DFT results

Within the RPA on formation and cohesion (on r2SCAN's orbitals), F₆PdSn in R3̄ (remark: from white Sn) is found to have an E_f (RPA) of -2.11 eV per atom. Within the RPA on formation and cohesion (on r2SCAN's orbitals), spinel ZnIn2O4 in Fd-3m (remark: from fcc In) is found to have an E_f (RPA) of -1.81 eV per atom. B₃I₂N₃ in C2 was studied in the RPA on formation and cohesion (on r2SCAN's orbitals), where its E_f (RPA) equals -0.96 eV per atom and its RPA cohesive energy equals 5.14 eV per atom.